DFT-r2SCAN predicts that LaYRhGa (Amm2, #38) has a L* value of 76, a color coordinate a* of 2, a colour coordinate b* of 2 and a C*ab of 3. DFT-r2SCAN gives CrCoNiGa (F-43m, #216) a L* value of 81, a color coordinate a* of -5, a colour coordinate b* of 8 and a C*ab of 9. DFT-r2SCAN predicts that Mg8Pd2Au (Immm, #71) has a L* value of 84, a color coordinate a* of 2, a colour coordinate b* of -3 and a C*ab of 3. DFT-r2SCAN predicts that Sr5Ag2Au (I4/mcm, #140) has a L* value of 84, a color coordinate a* of 2, a colour coordinate b* of 5 and a C*ab of 6.